formula & symmetry & case & functional & remark & result \\
\hline
Sr3Al2NbO9 & P-3m1 & - & r2SCAN & - & incompressibility 178 GPa \\
Sb1.917Rh0.083Te3 & R-3m & disordered solid solution & r2SCAN+rVV10 & - & energy of mixing 1.6 meV atom⁻¹; symmetric Margules parameter W 0.101 eV per shared site; total spin moment per atom 0.00 Bohr magnetons per atom; mass density 6.39 g/cm3; excess volume relative to Vegard's law 0.3 % \\
WMoRh & I4mm & - & r2SCAN & - & average net Bader charge per W atom 0.31 e; average net Bader charge per Mo atom 0.40 e; average net Bader charge per Rh atom -0.71 e \\
sodalite-type Mg4P6N12S & - & vacant S site & r2SCAN with HSE06 band edges & further charges may be stable & 300 K emission peak width (FWHM) for capture of a CBM electron by the +1 charge state 0.59 eV \\
rhombohedral TaTlF6 & R-3 & - & TM & - & formation energy per atom -2.91 eV atom⁻¹ \\
SrNiP2O7 & P21/c & - & r2SCAN+U & - & G-modulus 43 GPa; Young's modulus (Y) 108 GPa \\
tetragonal V3NbO4 & P4mm & - & HSE06 & - & volume per atom 10.3 Å³ per atom \\
Lu2ScAlO6 & C2/m & Y substituting for Sc, 1 in 4 & PBEsol & - & energy of substitution 1.02 eV \\
triclinic Cu2RbCs2Br6 & P-1 & - & r2SCAN+U+rVV10 & - & electric field gradient V_zz at Cs 2.75 ×10²¹ V/m²; EFG asymmetry parameter η at the Cs site 0.63; magnitude of e²qQ/h at the Cs site 0.228 MHz; frequency of the uppermost Cs NQR line 0.047 MHz; electric field gradient V_zz at Rb 4.40 ×10²¹ V/m²; EFG asymmetry parameter η at the Rb site 0.41 \\
triclinic AuFe2TlBr8 & P-1 & - & r2SCAN+U+rVV10 & - & formation energy per atom -0.57 eV atom⁻¹ \\
monoclinic Mn2Cu3SbO6 & C2/m & start: HSE06 & spin-polarised G0W0@HSE06 (with r2SCAN+U's spin-orbit coupling added) & - & G0W0(HSE06) quasiparticle gap including SOC 2.67 eV; conduction-band-edge exchange splitting ΔE_ex (G₀W₀/HSE06 + SOC) 0.00 eV; separation between the CBM and the lowest empty d state in spin-orbit-corrected one-shot GW starting from HSE06 2.86 eV \\
RbGaCr2O8 & C2/m & P on Cr's site & HSE06 & - & transition level ε(+1/0) measured from the VBM 0.14 eV; transition level ε(+1/0) measured down from the CBM 3.63 eV; transition level ε(0/-1) measured from the VBM 1.47 eV; transition level ε(0/-1) measured down from the CBM 2.29 eV \\
rhombohedral Al2Cu4Ni & R-3m & - & r2SCAN & doubtful: it includes the strain energy of another functional's geometry & formation energy per atom -0.13 eV atom⁻¹ \\
monoclinic CuCaF5 & P21/c & - & r2SCAN & - & largest local spin moment inside an integration sphere 1.19 Bohr magnetons; energy difference E_non-AM − E_AM between the most stable non-altermagnetic and altermagnetic orders -0.5 meV per magnetic atom \\
tetragonal In3Zn5Ba2 & P-4m2 & - & r2SCAN & - & 5p-projected electron count per Ba site in the occupied bands 6.0; barium 5p band centre (filled states only, Fermi level at zero) -13.74 eV; 3d-projected electron count per Zn site in the occupied bands 10; zinc 3d band centre (filled states only, Fermi level at zero) -7.42 eV; 5s-projected electron count per In site in the occupied bands 1.3; indium 5s band centre (filled states only, Fermi level at zero) -5.59 eV \\
rhombohedral Sc2O3 & R-3 & - & r2SCAN & - & shortest Sc–O bond length 2.04 Å \\
tetragonal LiCmMo2O8 & I-4 & - & r2SCAN & - & Cm 6d PDOS per atom integrated over occupied states 1.1; mean energy of filled Cm 6d states referenced to the top of the valence band -3.61 eV; Cm 5f PDOS per atom integrated over occupied states 7.1; mean energy of filled Cm 5f states referenced to the top of the valence band -0.57 eV; 4d-projected electron count per Mo site in the occupied bands 3.4; molybdenum 4d band centre (filled states only, valence band top at zero) -4.42 eV \\
monoclinic Cu2Pt3Pd4 & C2/m & - & r2SCAN & - & Drude plasma energy ħΩ_p 4.71 eV; rms Fermi velocity ⟨v_F²⟩^(1/2) 3.04 ×10⁵ m/s; ρ_0λ product 7.95 ×10⁻¹⁶ Ω m²; smallest principal plasma frequency 3.46 eV; maximum plasma energy ħω_p 5.85 eV; resistivity scaling figure of merit ρλ for the best axis 5.66 ×10⁻¹⁶ Ω m² \\
cubic Co4MgTb & F-43m & - & r2SCAN & - & 400–700 nm absorption cross section per volume of a sphere in water in the small-particle limit 19 μm²/μm³; 700–1350 nm absorption cross section per volume of a sphere in water in the small-particle limit 3.8 μm²/μm³ \\
monoclinic UPbTl2Se4 & P2/m & - & r2SCAN+rVV10 & - & net magnetic moment μ 0.25 Bohr magnetons per atom \\
monoclinic Sn2AgCuN2O2 & Pm & - & r2SCAN & - & volume per atom 17.0 Å³ per atom \\
tetragonal Ga2Ni9Sb & P4/mmm & - & r2SCAN & - & 5s-projected electron count per Sb site in the occupied bands 1.6; antimony 5s band centre (filled states only, Fermi level at zero) -10.91 eV; 5p-projected electron count per Sb site in the occupied bands 3.5; antimony 5p band centre (filled states only, Fermi level at zero) -5.49 eV \\
G-phase Ni16Cr6Si7 & - & - & r2SCAN & - & lowest optical phonon frequency ω_opt(Γ) 121 cm⁻¹; ω_max(Γ) without LO-TO splitting 481 cm⁻¹ \\
CsLuNb6Cl18 & P-31c & - & r2SCAN shifted to the HSE06 gap & - & long-wavelength index of refraction 2.49; optical permittivity ε_opt 6.20; optical constant n at 589 nm 1.97; long-wavelength Δn 0.041; optical birefringence at 589 nm 0.009; photon energy hν at the 1 per micron onset of direct absorption 1.46 eV \\